Pt7BiSb2 (I4/mmm) by r²SCAN -> field gradient Vzz (Bi) 28.3 ×10²¹ V/m², field gradient's asymmetry (Bi) 0.00, quadrupole coupling size (Bi) 289 MHz, highest NQR line (Bi) 48.1 MHz, field gradient Vzz (Sb) -4.67 ×10²¹ V/m², field gradient's asymmetry (Sb) 0.00
Ca$_{2}$Ga$_{2}$SiO$_{8}$H$_{2}$ (I$\bar{4}$2m) by r²SCAN -> field gradient Vzz (Si) -0.22 ×10²¹ V/m², field gradient's asymmetry (Si) 0.00
Fr$_{2}$Ba$_{2}$C$_{3}$O$_{9}$ (I2$_{1}$3) by r²SCAN -> field gradient Vzz (C) 2.96 ×10²¹ V/m², field gradient's asymmetry (C) 0.02
Cu$_{2}$U$_{3}$Sb$_{3}$ (P6$_{3}$/mmc) by r²SCAN -> field gradient Vzz (Cu) -3.05 ×10²¹ V/m², field gradient's asymmetry (Cu) 0.22, quadrupole coupling size (Cu) 16.2 MHz, highest NQR line (Cu) 8.19 MHz